Computed values

[r²SCAN] YSc2ZrSb2 (space group I4mm): magnon bandwidth = 713 meV
[r²SCAN] Y6MoSb2 (space group P-62m): magnon bandwidth = 129 meV